First-principles data

At the SevenNet-0 (machine-learned potential) level, Hg2SbI in P3m1 shows a volume of the conventional unit cell of 136.6 Å³ and a number of formula units Z of 1.
According to DFT-PBEsol, Ca2In in Cmcm (remark: doubtful: the cell's symmetry or starting geometry may have kept it from a lower structure) has a volume of the conventional unit cell (12 atoms) of 378.6 Å³ and a volume per atom of 31.55 Å³.
At the DFT-r2SCAN level, Pb6SSe4Te in P3m1 shows a volume of the conventional unit cell (Z = 1) of 358.0 Å³.
At the DFT-r2SCAN level, Rh2Pt6B in P63/mmc shows a volume of the conventional unit cell of 252.9 Å³, a number of formula units Z of 2 and a volume per atom of 14.05 Å³.
At the DFT-PBEsol level, Cd3Hg3S3TeSe2 in P31m shows a volume of the conventional unit cell of 333.2 Å³, a number of formula units Z of 1 and a volume per atom of 27.76 Å³.
According to DFT (LDA), PdCu2Cd2 in R-3m has a volume of the conventional unit cell (hexagonal axes, Z = 3) of 222.4 Å³.
At the DFT-PBEsol level, FrLaO2 in P63/mmc shows a volume of the conventional unit cell (Z = 2) of 169.2 Å³ and a volume per atom of 21.15 Å³.
According to DFT-r2SCAN, Lu2RuIr3 in P63/mmc has a volume of the conventional unit cell (12 atoms) of 206.4 Å³.
According to DFT-r2SCAN, CaMoB4 in P6/mmm has a volume of the conventional unit cell (6 atoms) of 60.12 Å³ and a volume per atom of 10.02 Å³.
At the HISS level, Zn2Sn2AsBi2Sb in P1 shows a volume of the conventional unit cell (8 atoms) of 246.6 Å³ and a volume per atom of 30.82 Å³.
At the r2SCAN+SOC level, BaCaS2 in R-3m shows a volume of the conventional unit cell (hexagonal axes) of 334.3 Å³, a number of formula units Z of 3 and a volume per atom of 27.86 Å³.
At the GFN1-xTB (tight binding) level, Al2InP3 in P6322 shows a volume of the conventional unit cell (12 atoms) of 223.4 Å³.
At the AM05 level, Ti2FeCoAl8 in I4/mmm shows a volume of the conventional unit cell of 339.0 Å³, a number of formula units Z of 2 and a volume per atom of 14.13 Å³.
At the SevenNet-l3i5 (machine-learned potential) level, CsLaSb2O7 in P4/mmm shows a volume of the conventional unit cell (Z = 1) of 180.2 Å³.
At the DFT-r2SCAN level, Cd2Zn3Ga3 in R32 shows a volume of the conventional unit cell (hexagonal axes, Z = 3) of 428.8 Å³.
At the DFT-r2SCAN level, Pd2CuH2 in I4/mmm shows a volume of the conventional unit cell of 95.70 Å³ and a number of formula units Z of 2.